Calculated properties

TaNb₄CN₄ in No. 156 / HISS / electronic DOS in a window of about ±0.2 eV centered on the Fermi energy 0.204 states/eV per atom